Computed values

crystal & space group & case & theory & remark & result \\
\hline
monoclinic hafnium oxide & - & pair made of a tin atom occupying a hafnium lattice site and a lutetium atom occupying a hafnium lattice site & HSE06 & - & binding energy (Lu(Hf) (q = +1) + Sn(Hf) (q = 0) ⇌ (Lu(Hf)–Sn(Hf)) (q = +1), positive = bound) 0.18 eV; binding energy (Lu(Hf) (q = 0) + Sn(Hf) (q = 0) ⇌ (Lu(Hf)–Sn(Hf)) (q = 0), positive = bound) 0.14 eV; binding energy (Lu(Hf) (q = -1) + Sn(Hf) (q = 0) ⇌ (Lu(Hf)–Sn(Hf)) (q = -1), positive = bound) 0.06 eV; binding energy (Lu(Hf) (q = -1) + Sn(Hf) (q = -2) ⇌ (Lu(Hf)–Sn(Hf)) (q = -3), positive = bound) -0.35 eV \\
baddeleyite (zirconia) & - & pair made of a silicon atom occupying a zirconium lattice site and a hafnium atom occupying a zirconium lattice site & HSE06 & some electrons of Hf_Zr–Si_Zr(-2) may be the host's own; some electrons of Si_Zr(-2) may be the host's own & binding energy (Hf(Zr) (q = 0) + Si(Zr) (q = -2) ⇌ (Hf(Zr)–Si(Zr)) (q = -2), positive = bound) 0.02 eV \\
cubic calcium fluoride & Fm-3m & pair made of interstitial fluorine and an yttrium atom occupying a calcium lattice site & PBE0 & the host may rearrange around Y_Ca–F_i(-2); the host may rearrange around Y_Ca(-1) & binding energy (Y(Ca) (q = -1) + F(i) (q = -1) ⇌ (Y(Ca)–F(i)) (q = -2), positive = bound) -0.17 eV \\
ordered Hf0.5Zr0.5O2 & Pc & pair made of a tungsten atom occupying a hafnium lattice site and a fluorine atom occupying an oxygen lattice site, ordered alloy structure & HSE06 & some electrons of F_O–W_Hf(-2) may be the host's own; some electrons of W_Hf(-3) may be the host's own & binding energy (F(O) (q = +1) + W(Hf) (q = -3) ⇌ (F(O)–W(Hf)) (q = -2), positive = bound) 0.71 eV \\
monoclinic IGZO & P2/m & pair made of a vacancy on the gallium sublattice and a nitrogen atom occupying an oxygen lattice site, ordered alloy structure & HSE06 & v_Ga can rearrange into a lower defect & binding energy (N(O) (q = 0) + V(Ga) (q = -3) ⇌ (N(O)–V(Ga)) (q = -3), positive = bound) -0.21 eV \\
diamond cubic silicon & Fd-3m & pair made of hydrogen at an interstitial site and hydrogen at an interstitial site & HSE06 & - & binding energy (Fermi energy at the valence band edge, positive = bound) 0.42 eV; binding energy (Fermi energy at mid-gap, positive = bound) 1.57 eV; binding energy (Fermi energy at the conduction band edge, positive = bound) 1.32 eV; binding energy (neutral pair from neutral constituents, positive = bound) 2.32 eV \\
4H-silicon carbide & P63mc & pair made of a gallium atom occupying a silicon lattice site and a boron atom occupying a carbon lattice site & HSE06 & - & binding energy (B(C) (q = 0) + Ga(Si) (q = 0) ⇌ (B(C)–Ga(Si)) (q = 0), positive = bound) 1.23 eV; binding energy (B(C) (q = 0) + Ga(Si) (q = -1) ⇌ (B(C)–Ga(Si)) (q = -1), positive = bound) 0.43 eV; binding energy (B(C) (q = -1) + Ga(Si) (q = -1) ⇌ (B(C)–Ga(Si)) (q = -2), positive = bound) -0.84 eV \\